Computed values

compound & space group & method & result \\
\hline
Co₄NiCu₃ & R3̄m & PET-OMat-S (machine-learned potential) & unit cell volume (hexagonal axes, 24 atoms) 268.1 Å³ \\
SrAc₂Se₄ & I4̄2d & r2SCAN+rVV10 & unit cell volume (Z = 4) 813.1 Å³ \\
CuZn₃ & I4/mmm & r2SCAN+SOC & unit cell volume 104.7 Å³; number of atoms in the cell 8 \\
ordered Sr₀.₂₅Ca₀.₇₅Te & Cmmm & r2SCAN+D3(BJ)-ATM & unit cell volume (16 atoms) 531.1 Å³; volume per atom 33.19 Å³ \\